CaRhAs (I41md) by r²SCAN -> V/N 20.9 Å3/atom